{"formula": "NbFeSb half-Heusler", "xc": "LDA", "theoretical minimum direct energy gap [eV]": 1.260}
{"formula": "VMoN2", "sg": "#187", "xc": "r²SCAN", "E_f [eV per atom]": -0.9}
{"formula": "pyrite-type NiSe2", "sg": "#205", "case": "nonmagnetic calculation", "xc": "r²SCAN", "calculated density [g cm⁻³]": 6.95, "cohesive energy per atom [eV per atom]": 3.49, "total DOS at the Fermi energy [per eV per atom]": 0.66, "measured": "NiSe2 (Pa-3): density = 6.7948 g/cm³ (300 K)"}
{"formula": "Cs2ThO3", "sg": "#12", "xc": "HSE06", "theoretical E_g (direct) [eV]": 4.42}